Calculated properties

We ran PBE+D3(BJ) on GaIn3Se3S in Pm, No. 6 and found that its volume of the unit cell is 218.0 Å³ and its number of formula units Z is 1.
We ran DFT (PBEsol) on Sc2InAl2N5 in I4/mmm and found that its unit-cell volume is 210.2 Å³, its number of formula units Z is 2 and its volume per atom is 10.51 Å³.
We ran DFT-LDA on CuRh2 intermetallic in P-3m1, No. 164 and found that its unit-cell volume (3 atoms) is 38.00 Å³.
We ran r2SCAN meta-GGA on V7Pt intermetallic in Im-3m, No. 229 and found that its unit cell volume is 213.4 Å³ and its number of atoms in the cell is 16.
When the hafnium vanadium nitride HfVN2 in P-6m2, No. 187 is calculated with DFT (PBE), the volume of the conventional unit cell (4 atoms) is 40.78 Å³.
We ran r²SCAN+U+rVV10 on Mn3H13P7O17 in P1, No. 1 and found that its cell volume (Z = 2) is 997.6 Å³.
When TiHfSe2Te2 in P3m1, No. 156 is calculated with HSE06+D3(BJ), the volume of the unit cell is 145.0 Å³ and the number of formula units Z is 1.
When the titanium niobium sulfide TiNbS4 in Cmmm, No. 65 is calculated with DFT (PBEsol), the conventional cell volume is 232.2 Å³ and the number of formula units Z is 2.
We ran r2SCAN meta-GGA on LiH in Fm-3m and found that its unit cell volume (8 atoms) is 64.32 Å³.
We ran r2SCAN meta-GGA on the titanium niobium germanide Ti2NbGe in P4/mmm, No. 123 and found that its unit-cell volume (Z = 1) is 64.36 Å³.
When Ra3Pd2AgCd3 intermetallic in P-62m, No. 189 is calculated with r2SCAN meta-GGA, the unit cell volume (9 atoms) is 267.2 Å³.
When the terbium telluride TbTe2 in P4/nmm, No. 129 is calculated with SevenNet-0 (machine-learned potential), the unit-cell volume (Z = 2) is 176.5 Å³ and the volume per atom is 29.42 Å³.
We ran DFT (PBEsol) on the zirconium nickel arsenide Zr2NiAs2 in P-6m2, No. 187 and found that its unit cell volume (5 atoms) is 87.90 Å³.
We ran r2SCAN meta-GGA on YbPdSb in Pnma and found that its volume of the conventional unit cell is 264.6 Å³ and its number of atoms in the cell is 12.
When KAs in P212121 is calculated with r²SCAN+rVV10, the unit cell volume is 487.8 Å³, the number of formula units Z is 8 and the volume per atom is 30.49 Å³.
When Li2PtSi in F-43m is calculated with r2SCAN meta-GGA, the conventional cell volume (16 atoms) is 202.2 Å³.
We ran HSE06 hybrid DFT on Ge3Al5 in Cmmm, No. 65 (remark: doubtful: it relaxed to a cell whose proportions differ from the given one's by over 8%) and found that its unit-cell volume is 274.9 Å³ and its number of atoms in the cell is 16.
We ran r2SCAN meta-GGA on the zirconium palladium hydride Zr2PdH2 in I4/mmm, No. 139 and found that its conventional cell volume is 129.2 Å³ and its number of formula units Z is 2.
When BeBrCl in Cmc2_1, No. 36 is calculated with r²SCAN+rVV10, the cell volume V (Z = 4) is 268.1 Å³.
We ran DFT (PBE) on β-quartz germania and found that its volume of the unit cell (9 atoms) is 152.4 Å³.
When SnSiO4 in Cmmm is calculated with DFT (PBE), the unit cell volume is 123.9 Å³ and the number of formula units Z is 2.
When HfAs in P63/mmc is calculated with r²SCAN+rVV10, the cell volume V (Z = 2) is 79.72 Å³.
We ran r2SCAN meta-GGA on YbRe2 intermetallic in P6_3/mmc, No. 194 and found that its cell volume V (Z = 4) is 216.4 Å³ and its volume per atom is 18.03 Å³.
When CrV2N3 in P-62m is calculated with DFT (PBE), the unit cell volume (Z = 1) is 50.46 Å³.